Calculated properties

cubic RhCu7 (Fm-3m) by r2SCAN => unit cell volume (Z = 4) 378.3 Å³
monoclinic LiCa2Mg2AlN4 (C2/m) by r2SCAN => cell volume V (40 atoms) 488.8 Å³
hexagonal Ta5Ge3B (P63/mcm) by PBE => unit-cell volume 277.4 Å³, number of atoms in the cell 18, volume per atom 15.41 Å³
tetragonal Mg2AgInSe4 (I-42m) by r2SCAN => unit cell volume 434.5 Å³, number of atoms in the cell 16
tetragonal WRu2Pd (P4/mmm) by r2SCAN => unit-cell volume (Z = 1) 56.99 Å³
monoclinic Ra2Mg4Se5S (C2) by PET-MAD-S 1.6 (machine-learned potential) => cell volume V (24 atoms) 646.2 Å³, volume per atom 26.92 Å³
monoclinic Sr2YNbO6 (strontium yttrium niobate) (P21/c) by r2SCAN => unit-cell volume (Z = 2) 281.8 Å³
β-cesium chloride by PBEsol => unit-cell volume (Z = 4) 328.7 Å³
orthorhombic Ta2N3 (Cmcm) by r2SCAN => unit-cell volume 209.2 Å³, number of atoms in the cell 20, volume per atom 10.46 Å³
NiWF6 (R-3) by r2SCAN => cell volume (hexagonal axes) 304.2 Å³, number of formula units Z 3
tetragonal TaHfW4Mo2 (P-4m2) by r2SCAN => volume of the unit cell 131.9 Å³, number of formula units Z 1, volume per atom 16.48 Å³
hexagonal Li2ScTiB6 (P-6m2) by r2SCAN => conventional cell volume 202.8 Å³, number of formula units Z 2
orthorhombic NbAg2 (Immm) by LDA => unit cell volume (6 atoms) 97.45 Å³, volume per atom 16.24 Å³
monoclinic Sr2IrNbO6 (C2/m) by r2SCAN => conventional cell volume (20 atoms) 252.2 Å³
cubic CrTcAl2 (Fm-3m) by r2SCAN => unit-cell volume 225.3 Å³, number of atoms in the cell 16
trigonal GaIr2O6 (P321) by r2SCAN => cell volume 275.4 Å³, number of atoms in the cell 27